elemental bismuth [Fm-3m, no. 225] / SCAN / conventional cell volume 123.6 Å³ / number of atoms in the cell 4
AgNiPdSn [P3m1, no. 156] / PET-OMat-S (machine-learned potential) / conventional cell volume (4 atoms) 76.00 Å³ / volume per atom 19.00 Å³
rhombohedral elemental antimony [R-3m, no. 166] / optB88-vdW / conventional cell volume (hexagonal axes) 198.3 Å³ / number of atoms in the cell 6
MgPb2Se3 [P-3m1, no. 164] / SevenNet-l3i5 (machine-learned potential) / conventional cell volume (Z = 1) 161.7 Å³
InGa3AlSb5 [Cm, no. 8] / PET-OMat-S (machine-learned potential) / conventional cell volume 625.7 Å³ / number of atoms in the cell 20
KAg2Be2F7 [R32, no. 155] / r²SCAN / conventional cell volume (hexagonal axes) 506.2 Å³ / number of atoms in the cell 36
Pt2Ni2CuRu3 [I4mm, no. 107] / GGA-PBEsol / conventional cell volume 205.8 Å³ / number of atoms in the cell 16
HfBr2F2 [P4/mmm, no. 123] / r²SCAN+rVV10 / conventional cell volume (Z = 1) 148.9 Å³ / volume per atom 29.79 Å³
La2Pd5Ga [I4mm, no. 107] / r²SCAN / conventional cell volume (Z = 2) 329.6 Å³ / volume per atom 20.60 Å³
Mn2CoAuSb2 [R3m, no. 160] / PET-OMat-S (machine-learned potential) / conventional cell volume (hexagonal axes, 18 atoms) 346.1 Å³
Y6As5S [C2/m] / GGA-PBEsol / conventional cell volume 556.3 Å³ / number of atoms in the cell 24
NiPdP4 [P-1, no. 2] / r²SCAN+rVV10 / conventional cell volume (6 atoms) 93.60 Å³